According to r2SCAN with HSE06 band edges, fluorine incorporated on the oxygen sublattice (F_O) in carlfriesite (CaTe3O8) (site 8f at 0.1 0.24 0.12) has an emission linewidth at 300 K for hole capture by the -1 charge state of 0.63 eV.
At the r2SCAN with HSE06 band edges level, antisite calcium on the barium sublattice (Ca_Ba) in barytocalcite BaCa(CO3)2 shows an emission linewidth at 300 K for hole capture by the -2 charge state of 1.10 eV.
At the HSE level, Ag on W's site in 2H-WSe2 [P63/mmc] shows a full width at half maximum of the emission band at 300 K for electron capture at charge 0 of 0.18 eV.
According to r2SCAN with HSE06 band edges, hydrogen at an interstitial site (H_i) in Na3AgO2 [Ibam, no. 72] has an emission linewidth at 300 K for hole capture by the 0 charge state of 0.56 eV.